Computed values

InSbTe3 (R3m), free carriers (electrons)
functional: HSE06 + spin-orbit coupling
highest power factor over relaxation time (with a coefficient of at least 100 microvolt per K, 300 K): 19 ×10¹⁰ W/(m K² s)

Co3Mn3Sb2O16 (P1)
functional: hybrid DFT (HSE06)
sizes of the largest moments within atomic spheres (Mn): 2.64 μB
sizes of the largest moments within atomic spheres (Co): 1.03 μB

dicalcium diarsenate (Ca2As2O7) (C2/m), at the lattice parameters of Ca2Ta2O7
functional: HISS
calculated smallest direct gap: 6.037 eV

YScGa2N4 (yttrium scandium gallium nitride) (C2/m)
functional: MACE-MPA-0 (machine-learned potential)
volume: 12.0 Å³ per atom

Sn3GeS2Se6 (P3m1), -0.8% biaxial strain in the (0001) plane
functional: HSE06+D3(BJ)
calculated smallest direct gap: 1.141 eV
energy relative to the unstrained cell: 1.493 meV/atom
mean in-plane stress, positive in tension: -1.272 GPa

C7H4N3OTl (P21/c)
functional: r2SCAN+rVV10
electron mass (along b): 1.7 m_e
electron mass (at 3° from a): 3.4 m_e
electron mass (at 3° from the normal to the ab plane): 41 m_e

Sr2GaNbO6 (I4/m)
functional: DFT (r2SCAN)
electronic permittivity by r2SCAN: 4.39

Rh-Zn-Al compound Rh3Zn2Al (Cmmm)
functional: DFT (r2SCAN)
unscreened plasma energy of free electrons: 6.15 eV
least unscreened plasma energy over polarisations: 6.03 eV
lowest plasmon: 19.30 eV
plasmonic quality −ε1/ε2 at 633 nm: 0.05
sunlight absorbed by an opaque piece: 39 %
daylight through a 10 nm film: 30 %

Ba5CrN5 (barium chromium nitride) (C2/m), at 300 kelvin
functional: r2SCAN+rVV10
median speed (heat carriers along the best direction): 1.9 km/s
median lifetime (heat carriers along the best direction): 26 ps

Hf6Sn2Si (hafnium tin silicide) (P-62m)
functional: DFT (r2SCAN)
unscreened plasma energy of free electrons: 2.91 eV
least unscreened plasma energy over polarisations: 1.84 eV
lowest plasmon: 17.25 eV
sunlight absorbed by an opaque piece: 46 %
daylight through a 10 nm film: 22 %
width of hyperbolic range: 0.00 eV

Ir3O5 (iridium oxide) (Cmcm)
functional: the learned potential PET-MAD, at its own relaxed structure and not DFT's
volume in a learned potential, at its own relaxed structure: 12.28 Å³ per atom
formation energy in a learned potential, at its own relaxed structures: -0.459 eV per atom
energy above rivals in a learned potential, at its own relaxed structures: 428 meV per atom

ZrGeF6 (Fm-3m)
functional: DFT (r2SCAN)
electron density of states mass: 4.6 m_e
effective density of conduction states at 300 K: 2.5e+20 per cm³
distance to the next conduction band: 0.13 eV
hole mass: 0.75 m_e
hole density of states mass: 1.9 m_e
effective density of valence states at 300 K: 6.3e+19 per cm³

Al4Si2C5 (R-3m)
functional: r2SCAN+rVV10
volume: 11.0 Å³ per atom

SrMg2O3 (Immm)
functional: r2SCAN+rVV10
shear modulus: 78 GPa
Young's modulus: 194 GPa

Ti2Pt2InBi (I-42d), at 600 K
functional: DFT (r2SCAN)
cubic forces at classical thermal displacements percent of harmonic: 22
four phonon percent of heat carrying phonons scattering: 10
tunnelling percent of conductivity: 4

BiGa2O2(AsO4) (C2/c)
functional: DFT (r2SCAN)
hole mass (at 16° from c): 2.6 m_e
hole mass (along b): 4.7 m_e
hole mass (at 16° from the normal to the bc plane): 14 m_e

Co3NiAs12 (cobalt nickel arsenide) (R-3)
functional: DFT (r2SCAN)
states at the Fermi level per eV per atom of its element (Co 3d): 0.53
states at the Fermi level per eV per atom of its element (Ni 3d): 0.71
states at the Fermi level per eV per atom of its element (As 4s): 0.051
states at the Fermi level per eV per atom of its element (As 4p): 0.14

Cs4AuIBrCl (P2/m)
functional: mBEEF
calculated band gap: 3.73 eV

Sr2CaSnSe4 (strontium calcium tin selenide) (P2/m)
functional: hybrid DFT (HSE06)
calculated least direct gap: 2.40 eV
calculated band gap with spin-orbit coupling: 2.28 eV
calculated least direct gap with spin-orbit coupling: 2.35 eV

Ba8In8O19 (Cm)
functional: DFT (r2SCAN)
strongest Raman line: 577 cm-1
strongest Raman line percent of area: 20
strongest Raman line efficiency: 250 ×10⁻⁹ per cm per sr
total Raman efficiency: 1300 ×10⁻⁹ per cm per sr
mean electronic permittivity: 4.39

CdZn4S5 (cadmium zinc sulfide) (P3m1)
functional: DFT (r2SCAN)
powder d: 6.13 pm/V
largest d with pump and harmonic polarised alike: 12.7 pm/V
Miller ratio: 0.071 pm/V

Tm on GaAs(110)
functional: r2SCAN with HSE06 band edges
remark: this method failed a lab check: a barrier's change between two contacts on one III–V crystal; this method failed a lab check: a barrier's change between two nitrides or other such compounds on Si or Ge; 4f levels left out
electron barrier: 0.383 eV
hole barrier: 0.843 eV
experimental value: Tm on GaAs: Schottky barrier for electrons 0.72 eV (film, 1e+16 carriers per cm³, MOCVD-grown GaAs, metal deposited in UHV, I-V)

KBa2ReO6 (potassium barium rhenium oxide) (Fm-3m)
functional: hybrid DFT (HSE06)
density: 6.134 g/cm³
mean distance to the nearest neighbour: 2.168 Å
lattice constant a: 8.642 Å
mean distance from the K site to its 6 nearest neighbours: 2.451 Å

YLuLa6O2 (yttrium lutetium lanthanum oxide) (P4/mmm), 1/1 superlattice
functional: DFT-PBEsol
calculated band gap: 0.00 eV

Ba3MgRh2O9 (barium magnesium rhodium oxide) (P63/mmc), at 300 kelvin
functional: DFT (r2SCAN)
lattice thermal conductivity: 3.8 W/(m K)
isotopically pure lattice thermal conductivity: 3.8 W/(m K)
lattice thermal conductivity in 100 nm grains: 2.7 W/(m K)
lattice thermal diffusivity: 1.5 mm²/s
isochoric heat capacity: 2.50 MJ/(m³ K)
heat capacity weighted anharmonic linewidth percent of frequency: 1.7

Rb2Bi2(SeO3)3F2 (Cm), F on the O site, Wyckoff 2a (0.94, 0, 0.42), at the chemical potential limit that most favors the defect
functional: r2SCAN with HSE06 band edges
remark: further charges may be stable
formation energy with Fermi level in mid gap: 0.98 eV

NiAu2(NH3)2(CN)4 (C2/c)
functional: r2SCAN+rVV10
remark: without LO-TO splitting
highest zone-center phonon frequency: 3559 cm⁻¹

BaSc2S4 (barium scandium sulfide) (Pnma)
functional: DFT (r2SCAN)
mean electron effective mass: 0.62 electron masses

Zn3BeS4 (zinc beryllium sulfide) (I-42m)
functional: DFT (r2SCAN)
remark: signs depend on the cell's orientation
second-harmonic coefficient (d14): -7.47 pm/V

Mg-Ag-Sn compound Mg4Ag3Sn (R-3m), (01-18) surface plane
functional: DFT (r2SCAN)
work function: 4.04 eV

thiourea (thiocarbamide) (Pnma)
functional: r2SCAN+rVV10
field gradient Vzz (S): 21.8 ×10²¹ V/m²
field gradient's asymmetry (S): 0.32
quadrupole coupling size (S): 36.7 MHz
highest NQR line (S): 18.6 MHz

CaBiO(PO4) (P-1), at 300 kelvin
functional: DFT (r2SCAN)
frequency below which heat is carried (50%): 42 cm-1
frequency below which heat is carried (90%): 178 cm-1